1. InAgRuMg [P4̄2m, #111]: MACE-MPA-0 (machine-learned potential) unit cell volume (Z = 4) 277.7 Å³, volume per atom 17.35 Å³